First-principles data

With DFT-PBEsol, we obtain for hexagonal Pd2Ge [P-62m] a volume of the unit cell (Z = 3) of 132.6 Å³.
Calculations on monoclinic AgOsCl$_{5}$ [C2/c, no. 15] with r²SCAN+rVV10 yield a volume of the unit cell of 653.5 Å³ and a number of formula units Z of 4.
Calculations on cubic BaTlO$_{3}$ [Pm$\bar{3}$m, no. 221] with DFT-r2SCAN yield a volume of the unit cell of 79.17 Å³ and a number of formula units Z of 1.
With SevenNet-0+D3(BJ) (machine-learned potential), we obtain for alpha-arsenic telluride [C2/m, no. 12] a volume of the unit cell (20 atoms) of 548.3 Å³.
Calculations on tetragonal Au$_{6}$Ag [P4/mmm, no. 123] with DFT (LDA) yield a volume of the unit cell of 126.3 Å³ and a number of atoms in the cell of 7.
Calculations on C4H10Br2AuN10 [P-1] with rVV10 yield a volume of the unit cell of 312.7 Å³ and a number of atoms in the cell of 27.
Calculations on B2 NiAl [Pm-3m] with DFT-PBE yield a volume of the unit cell of 24.23 Å³ and a number of formula units Z of 1.
Calculations on cubic Li$_{2}$MoO$_{4}$ (lithium molybdate) [Fd$\bar{3}$m, no. 227] with DFT-PBE yield a volume of the unit cell of 622.8 Å³, a number of atoms in the cell of 56 and a volume per atom of 11.12 Å³.
With rev-vdW-DF2, we obtain for tetragonal Pd$_{4}$Au$_{4}$Ge [I4/mmm, no. 139] a volume of the unit cell of 292.7 Å³ and a number of atoms in the cell of 18.
With DFT (LDA), we obtain for orthorhombic CuZnAlAs$_{2}$ [Pmmm, no. 47] a volume of the unit cell (5 atoms) of 92.36 Å³ and a volume per atom of 18.47 Å³.
Calculations on wurtzite CdTe [P63mc] with DFT-r2SCAN yield a volume of the unit cell of 141.1 Å³ and a number of formula units Z of 2.
Calculations on monoclinic H$_{5}$O$_{2}$F [P2$_{1}$, no. 4] with DFT-r2SCAN yield a volume of the unit cell (Z = 2) of 137.1 Å³ and a volume per atom of 8.570 Å³.
With DFT-r2SCAN, we obtain for orthorhombic Zn$_{3}$TiO$_{5}$ [Pmma, no. 51] a volume of the unit cell (Z = 2) of 198.4 Å³.
With DFT-PBEsol, we obtain for orthorhombic Sr$_{4}$MgLa [Amm2, no. 38] a volume of the unit cell (Z = 2) of 509.6 Å³.
With r²SCAN+rVV10, we obtain for orthorhombic MnSiTe$_{2}$ [Pmn2$_{1}$, no. 31] a volume of the unit cell (8 atoms) of 220.0 Å³ and a volume per atom of 27.50 Å³.
Calculations on cubic calcium titanate [Pm$\bar{3}$m, no. 221] with AM05+U yield a volume of the unit cell (5 atoms) of 58.01 Å³.
With DFT (LDA), we obtain for tetragonal Cd$_{2}$ZnS$_{2}$Se [I$\bar{4}$m2, no. 119] a volume of the unit cell (Z = 2) of 279.7 Å³.
Calculations on trigonal GaAlNP [P3m1, no. 156] with DFT (LDA) yield a volume of the unit cell of 119.4 Å³ and a number of atoms in the cell of 8.
Calculations on orthorhombic lanthanum scandate with DFT-HSE06 yield a volume of the unit cell (Z = 4) of 264.4 Å³.
With DFT-PBEsol, we obtain for trigonal AlNbC$_{2}$ [P3m1, no. 156] a volume of the unit cell (Z = 3) of 141.3 Å³.
Calculations on TbCo₂B₂ [I4/mmm] with DFT-HSE06 (remark: not the ground state) yield a volume of the unit cell of 118.0 Å³ and a number of atoms in the cell of 10.
Calculations on B2 iron monoaluminide with MACE-MPA-0 (machine-learned potential) yield a volume of the unit cell of 23.33 Å³ and a number of formula units Z of 1.
Calculations on cubic barium zirconate with r²SCAN+rVV10 yield a volume of the unit cell (5 atoms) of 73.75 Å³.
Calculations on HfTiGe2 [Amm2] with DFT-PBEsol yield a volume of the unit cell (8 atoms) of 135.2 Å³ and a volume per atom of 16.89 Å³.
Calculations on Zr2CuAs [P21/m] with DFT-r2SCAN yield a volume of the unit cell (Z = 2) of 144.2 Å³.
Calculations on Sr3Nb5O15 [P4/mbm] with DFT-r2SCAN yield a volume of the unit cell of 613.2 Å³, a number of formula units Z of 2 and a volume per atom of 13.33 Å³.
Calculations on rhombohedral CsLa$_{2}$YTe$_{4}$ [R$\bar{3}$m, no. 166] with r²SCAN+rVV10 yield a volume of the unit cell (hexagonal axes) of 876.7 Å³ and a number of atoms in the cell of 24.
Calculations on BeNa2SiTeSe3 [P1] with DFT-PBEsol yield a volume of the unit cell (8 atoms) of 196.2 Å³.
Calculations on hexagonal GdSH [P6$_{3}$/mmc, no. 194] with DFT-r2SCAN yield a volume of the unit cell (6 atoms) of 94.03 Å³.
Calculations on WTe2 [Pmn21] with rev-vdW-DF2 yield a volume of the unit cell (12 atoms) of 323.1 Å³.
Calculations on monoclinic Bi$_{2}$Sb$_{2}$STe$_{5}$ [Pm, no. 6] with PBE+D3(BJ) yield a volume of the unit cell of 315.0 Å³ and a number of formula units Z of 1.
Calculations on monoclinic Ta$_{2}$Zr [C2/m, no. 12] with PET-OMAD-S (machine-learned potential) yield a volume of the unit cell of 114.1 Å³ and a number of formula units Z of 2.